r²SCAN+rVV10 run on BiCsO2 (space group C2/c) finished: magnetic moment per formula unit = 0.00 μB
r2SCAN run on GaLiO6Pd2 (space group C2) finished: magnetic moment = 0.00 μB/formula unit
r2SCAN run on Cu5FO4 (space group P6/mmm) finished: total magnetic moment = 2.0 μB per formula unit
r2SCAN run on Ba3IrO5 (space group P4bm) finished: net moment = 1.00 μB per formula unit
r²SCAN+rVV10 run on CdIn4SSb4 (space group Cm) finished: net magnetic moment = 0.00 μB/formula unit
r²SCAN+rVV10 run on NiO6SrTe (space group P312) finished: total spin moment per formula unit = 0.00 μB
PBE+U run on CrMn6SbO12 (space group C2/m) (remark: another spin order may be lower) finished: magnetic moment = 27.0 μB per formula unit
r2SCAN run on NbO3Tl (space group C2/m) finished: total magnetic moment = 0.00 μB/formula unit
r²SCAN+U+rVV10 run on orthorhombic As2Ni3O8 (remark: the magnetic order is undecided) finished: magnetic moment = 2.00 μB/formula unit
r²SCAN+rVV10 run on LiW2O4IBr4 (space group P-1) finished: net magnetic moment per formula unit = 0.00 μB
PBEsol run on FeO6Sb2Sc (space group R3m) (remark: another spin order may be lower) finished: magnetic moment = 5.0 μB/formula unit
r2SCAN run on AcBi2KLi2 (space group P-3m1) finished: magnetic moment = 0.00 μB per formula unit